Computed values

We ran DFT (PBEsol) on Co4 Ni2 Pd1 Pt5 (Imm2) and found that its density of states within about 0.4 eV of the Fermi level is 1.262 states/eV per atom, its spin polarisation near the Fermi level is -47.95 % and its largest spin moment on one atom is 1.916 μB.